Task: estimate the r2SCAN with HSE06 band edges result for a nitrogen-on-oxygen substitution in Mg<sub>2</sub>(SeO<sub>3</sub>)F<sub>2</sub> [Pnma] (direct coordinates 0.16 0.25 0.1, Wyckoff symbol 4c).
Answer: unpaired electrons (charge +1) 0.00, unpaired electrons (charge 0) 1 and unpaired electrons (charge -1) 0.00